Simulation summary

According to LDA, zinc-blende BeSe (F-43m) (-0.5% biaxial strain in the (001) plane) has a volume per atom of 16.3 A^3/atom. At the r²SCAN level, V8Mn2Fe (C2/m) shows a principal EFG component V$_{zz}$ at the Mn site of 0.74 ×10²¹ V/m², an asymmetry parameter of the electric field gradient at Mn of 0.27, a modulus of the manganese nuclear quadrupole coupling e²Qq/h of 5.93 MHz, a highest nuclear quadrupole resonance frequency of manganese of 1.75 MHz, a principal EFG component V$_{zz}$ at the Fe site of 2.32 ×10²¹ V/m² and an asymmetry parameter of the electric field gradient at Fe of 0.37. According to r²SCAN, cubic GeV$_{4}$Se$_{4}$S$_{4}$ (F$\bar{4}$3m, No. 216) (remark: may be too low, without LO-TO splitting) has a phonon cutoff frequency of 425 cm^-1. At the HSE06+SOC level, tetragonal Ag$_{2}$InGaSe$_{4}$ (I$\bar{4}$, No. 82) shows an intrinsic carrier density at 600 K of 1.9e+14 per cm³ and an intrinsic carrier density at 900 K of 1.8e+16 per cm³.